DFT results

* AcAlN2 (P212121): DFT (r2SCAN) total moment μ_tot 0.00 μB per formula unit
* stannite Ag2CoSnS4: DFT-PBEsol (remark: another spin order may be lower) total moment μ_tot 2.87 μB per formula unit
* TiCoGe (Pnma): DFT (r2SCAN) total moment μ_tot 0.85 μB per formula unit
* Gd2Cu2In (P4/mbm): DFT (r2SCAN) total moment μ_tot 15.29 μB per formula unit
* Cu2Mn3TiS8 (R-3m): DFT (r2SCAN) total moment μ_tot 11.00 μB per formula unit
* MnGaF5 (C2/c): DFT (r2SCAN) total moment μ_tot 0.00 μB per formula unit
* ZnTi2O4 (R3m): DFT (r2SCAN) total moment μ_tot 0.00 μB per formula unit
* SrGa12O19 (P63mc): DFT (r2SCAN) total moment μ_tot 0.00 μB per formula unit
* Nb2Te3 (C2/m): r2SCAN+rVV10 total moment μ_tot 0.00 μB per formula unit
* IrPt2Cu3 (P3m1): DFT-PBEsol total moment μ_tot 0.45 μB per formula unit
* Li2MoAgB4 (P-6m2): DFT (r2SCAN) total moment μ_tot 0.00 μB per formula unit
* NaSn5 (P-421m): DFT (r2SCAN) total moment μ_tot 0.00 μB per formula unit
* SnGeSi2 (I-42d): DFT (r2SCAN) total moment μ_tot 0.00 μB per formula unit
* Cu2Zn3SiS6 (P31m): hybrid DFT (HSE06) total moment μ_tot 0.00 μB per formula unit
* GdNiHg2Ga2 (Cmcm): PBE+U (remark: another spin order may be lower) total moment μ_tot 7.25 μB per formula unit
* BaRhSbO6 (P-31c): DFT (r2SCAN) (remark: another spin order may be lower) total moment μ_tot 2.00 μB per formula unit